First-principles data

* marcasite-type RuN2, 9 GPa: r²SCAN lowest optical phonon frequency at Γ (imaginary shown as negative) 193.4 cm^-1
* AgAlSn (F-43m): GGA-PBEsol lowest optical phonon frequency at Γ (imaginary shown as negative) 147.5 cm^-1, conduction-electron mean free path at 300 K 8.254 nm
* CdRh2Sn (Fm-3m): GGA-PBEsol lowest optical phonon frequency at Γ (imaginary shown as negative) 134.0 cm^-1
* RaSnF6 (R-3), 12 GPa: r²SCAN+D3(BJ) lowest optical phonon frequency at Γ (imaginary shown as negative) 121.7 cm^-1, ⟨ε_∞⟩ 2.540, long-wavelength refractive index n_∞ averaged over polarisation directions 1.594, birefringence (n_e − n_o) 0.029
* TiTa4Mo (C2/m), uniaxial strain ∥ [100]: +0.75%: PET-OMat-S (machine-learned potential) lowest optical phonon frequency at Γ (imaginary shown as negative) 96.60 cm^-1
* Ti3Se (Cmcm): HSE lowest optical phonon frequency at Γ (imaginary shown as negative) 109.7 cm^-1
* Nb5Ga (P2/m), uniaxial strain ∥ [100]: -0.75%: MACE-MPA-0 (machine-learned potential) lowest optical phonon frequency at Γ (imaginary shown as negative) 92.42 cm^-1
* V2FePtNi4Pd4 (P1): PET-OMat-S (machine-learned potential) lowest optical phonon frequency at Γ (imaginary shown as negative) 73.32 cm^-1
* WRu2Pt (P4/mmm): SevenNet-0 (machine-learned potential) lowest optical phonon frequency at Γ (imaginary shown as negative) 70.53 cm^-1
* B2 MnRh, biaxial ε_∥ = +2.4%, (110) plane: AM05 lowest optical phonon frequency at Γ (imaginary shown as negative) 202.3 cm^-1
* Y3SbSe2 (Immm), with the lattice vectors of Y3SbTe2: r²SCAN lowest optical phonon frequency at Γ (imaginary shown as negative) 51.88 cm^-1
* InGa2AlAs4 (Amm2), uniaxial strain ∥ [100]: -3%: PET-OMat-S (machine-learned potential) lowest optical phonon frequency at Γ (imaginary shown as negative) 35.65 cm^-1
* RbIO3 (Pmn2_1): PET-OMat-S (machine-learned potential) lowest optical phonon frequency at Γ (imaginary shown as negative) -39.85 cm^-1
* IrGe (P213), on the lattice of CoGe: r²SCAN lowest optical phonon frequency at Γ (imaginary shown as negative) 142.0 cm^-1
* Ga7P6As (R3m): PET-MAD-S 1.6 (machine-learned potential) lowest optical phonon frequency at Γ (imaginary shown as negative) 41.54 cm^-1, average lattice thermal conductivity at 300 K 44.30 W/m·K, phonon thermal conductivity perpendicular to the c-axis at 300 K 49.08 W/m·K, κ_L along the c axis at 300 K 34.75 W/m·K, directionally averaged lattice thermal conductivity at 300 K without isotope scattering 46.40 W/m·K
* CoRh (Pnma): PET-OMat-S (machine-learned potential) lowest optical phonon frequency at Γ (imaginary shown as negative) 112.8 cm^-1
* CsOsF6 (R-3m): PBEsol+U lowest optical phonon frequency at Γ (imaginary shown as negative) -49.84 cm^-1
* Lu2Ru3Pt (R-3m), on the lattice of La2Ru3Pt: SevenNet-0 (machine-learned potential) lowest optical phonon frequency at Γ (imaginary shown as negative) -66.76 cm^-1
* LiZrSe2 (P-3m1), +1.5% uniaxial strain along [0001], other dimensions held: MACE-MPA-0 (machine-learned potential) lowest optical phonon frequency at Γ (imaginary shown as negative) 125.2 cm^-1
* ZrAgGa2 (P4/mmm), 4.5 GPa: HSE lowest optical phonon frequency at Γ (imaginary shown as negative) 100.9 cm^-1
* Rb2TeBr4 (I4/mmm), with the lattice vectors of Rb2SeBr4: HSE lowest optical phonon frequency at Γ (imaginary shown as negative) 27.27 cm^-1
* Ba2RuRhPb2 (P-4m2): HSE lowest optical phonon frequency at Γ (imaginary shown as negative) 56.83 cm^-1
* AuCu4 (I4/mmm): GGA-PBEsol lowest optical phonon frequency at Γ (imaginary shown as negative) 76.89 cm^-1
* MoN2 (Fd-3m): r²SCAN lowest optical phonon frequency at Γ (imaginary shown as negative) 52.00 cm^-1